| Crystal | Symmetry | Case | Method | Remark | Result |
|---|---|---|---|---|---|
| Bi3 Te4 | R-3m | - | optB86b-vdW | - | barrier to sliding 7.60 meV/Å²; barrier to sliding, at the harder gap if there are two 7.60 meV/Å² |
| Ag1 Ga1 S1 Te1 | Cc | temperature: 300 | Boltzmann equation in PBEsol | - | mean lattice thermal conductivity at 300 K by the Boltzmann equation in PBEsol 1.34 W/(m K); lattice thermal conductivity in its worst direction at 300 K by the Boltzmann equation in PBEsol 1.21 W/(m K); ratio of the best direction's lattice thermal conductivity to the worst's at 300 K by the Boltzmann equation in PBEsol 1.29; mean width of the phonons, as a share of their frequency, at 300 K by the Boltzmann equation in PBEsol 2.93 %; share of the lattice thermal conductivity that is tunnelling between modes at 300 K by the Boltzmann equation in PBEsol 5.61 % |
| Au1 Ca1 In1 Mg1 | C2/m | - | r2SCAN | - | width of hyperbolic range 0.00 eV; mean interband ε2 from 800 to 2500 nm 35 |
| Na2 O6 Sn1 Te1 | P-31c | - | r2SCAN | - | bulk over shear modulus 3.36; longitudinal sound speed 4.53 km/s; transverse sound speed 2.09 km/s; mean sound speed 2.36 km/s; Debye temperature 297 K; minimum lattice thermal conductivity 0.87 W/(m K) |
| LiScS2 | P3m1 | - | HSE06 | - | onset of strong absorption (10 per μm) 3.607 eV; reflectance at 589 nm 19.73 %; refractive index at 589 nm 2.598; extinction coefficient at 589 nm 0.000; refractive index at 193 nm 2.289; extinction coefficient at 193 nm 1.818 |
| Ga2 O5 Zn2 | R3m | - | SevenNet-l3i5 (machine-learned potential) | - | volume 11.4 Å³ per atom |
| Ti3CoIr2 | P4/mmm | - | r2SCAN | - | nearest neighbours (Ti–Co) 2.59 Å; nearest neighbours (Ti–Ir) 2.66 Å |
| NbMoCo8Al2 | P3m1 | - | PBEsol | without LO-TO splitting | highest zone-center phonon frequency 407 cm⁻¹ |
| antifluorite Na2S | Fm-3m | O on S's site, in the growth that favours it most | r2SCAN with HSE06 band edges | - | formation energy with Fermi level in mid gap 0.62 eV |
| tetragonal CuAl2(110)/hexagonal BaAgSb(11-20) interface, lattice match 3 | - | - | r2SCAN+rVV10 | this method failed a lab check: work of separation | work of separation 1.53 J/m² |
| Hf1 In2 O7 Si1 | Cm | +1.6% axial strain in the [001] direction | GW (G0W0@HSE06) | - | calculated band gap 5.22 eV |
| Co3 Fe1 Ni2 | P3m1 | - | MACE-MPA-0 (machine-learned potential) | without LO-TO splitting | highest zone-center phonon frequency 251 cm⁻¹ |
| YCuO3 | R-3c | - | r2SCAN+U | - | largest altermagnetic splitting 0.10 eV; mean altermagnetic splitting 0.021 eV; lead of the best altermagnetic order over the best other 138.5 meV per magnetic atom |
| Ag7 F31 Zr6 | R-3 | -0.5% axial strain in the [11-20] direction | HSE06 | - | calculated band gap 4.89 eV |
| P2 Pt2 Sr1 Y1 | P-3m1 | As_P, substitution level 1/8 | r2SCAN | - | lattice constant a 4.133 Å; lattice constant c 8.392 Å; mean distance from the doped site to its 3 nearest neighbours 2.481 Å; change in volume per atom 0.961 % |
| S3 Si1 Te3 Y8 | R-3m | - | r2SCAN+rVV10 | - | interband ε2 (3 eV) 6.0; interband ε2 (5 eV) 5.9 |
| silver indium diphosphate (AgInP2O7) | P2_1/c | (11-1) surface, 2 O (out of 5 O) termination above O (out of PO2), P, Ag, Ag, O, PO (out of PO2), 3 O (out of 5 O) and O | r2SCAN | - | outer atoms move out from slab middle (O) 0.07 Å |
| In1 La2 O6 Sc1 | R-3 | using the La2AlInO6 cell parameters | HSE06 | - | lowest optical phonon at the zone centre (negative if imaginary) -69.19 cm⁻¹ |
| epsilon-indium monoselenide | P-6m2 | +1.5% axial strain in the [11-20] direction | r2SCAN+D3(BJ) | - | lowest optical phonon at the zone centre (negative if imaginary) 16.67 cm⁻¹ |
| I6 Li2 Pa1 | Pnma | - | r2SCAN+rVV10 | the magnetic order is undecided | net magnetic moment 0.11 μB per atom |
| Cu1 Ga3 Ni12 | P4/mmm | - | r2SCAN | - | electrons per atom (filled shells, Ni 3d) 8.8; band centre from the Fermi level (filled shells, Ni 3d) -1.99 eV; electrons per atom (filled shells, Cu 3d) 9.7; band centre from the Fermi level (filled shells, Cu 3d) -3.10 eV; electrons per atom (filled shells, Ga 4s) 1.3; band centre from the Fermi level (filled shells, Ga 4s) -7.58 eV |
| beta′-Mg9Si5 | - | Ag_i | a hydrogen-like model (on r2SCAN's band mass) | a hydrogen-like estimate | defect's donor level, below the conduction-band bottom 0.00 eV; defect's deepest level, from the nearer band edge 0.00 eV |
| Bi6TeO12 | R-3 | Sn on Bi's site, in the growth that favours it most | r2SCAN+rVV10 with HSE06 band edges | - | formation energy with Fermi level at valence band top (charge +1) -0.22 eV; formation energy with Fermi level at valence band top (charge 0) 2.33 eV; formation energy with Fermi level at valence band top (charge -1) 4.30 eV |
| c-boron arsenide | - | - | HSE06 | - | mean electron effective mass 0.28 electron masses |
| As1 Au1 La2 | Cmcm | - | r2SCAN+rVV10 | - | colour CIELAB (L*) 65; colour CIELAB (a*) -4; colour CIELAB (b*) -1; colour CIELAB (C*) 5 |
| C3H20N4S10 | Fmm2 | under 1.5 GPa pressure | r2SCAN+D3(BJ) | - | lowest optical phonon at the zone centre (negative if imaginary) 24.32 cm⁻¹ |
| Fe1 O10 Si4 Sr1 | P4/ncc | - | r2SCAN+U | - | distance to the next valence band of its spin 0.00 eV; distance to the valence top of the other spin 0.29 eV |
| Ti1 V4 | Fmmm | - | MACE-MPA-0 (machine-learned potential) | - | formation energy 0.04 eV per atom |
| TlHfPS5 | P-1 | - | r2SCAN+rVV10 | - | field gradient Vzz (Tl) -7.31 ×10²¹ V/m²; field gradient's asymmetry (Tl) 0.15; field gradient Vzz (Hf) 6.69 ×10²¹ V/m²; field gradient's asymmetry (Hf) 0.72; quadrupole coupling size (Hf) 545 MHz; highest NQR line (Hf) 110 MHz |
| Li1 Pt1 | P-6m2 | - | r2SCAN | - | bulk modulus 126 GPa |
| Ir3Si5 | P21/c | B on Si's site, site 4e at 0.26 0.51 0.71, in the growth that favours it most | r2SCAN with HSE06 band edges | - | formation energy with Fermi level at valence band top (charge 0) 1.51 eV; formation energy with Fermi level at valence band top (charge -1) 1.53 eV |
| Ca4PBiBrCl | P2/m | - | WC | doubtful: it includes the strain energy of another functional's geometry | energy of mixing from Ca4PBiBr2 and Ca4PBiCl2 in the P2/m structure 10.80 meV/atom |